Task: estimate the r2SCAN result for kesterite Ag2ZnSiSe4.
Answer: constant-volume temperature coefficient of the bandgap at 300 K -0.18 meV/K, fixed-lattice el-ph contribution to ΔEg(ZPR) -62 meV and electron-phonon renormalization of the band gap at 300 K (fixed lattice) -89 meV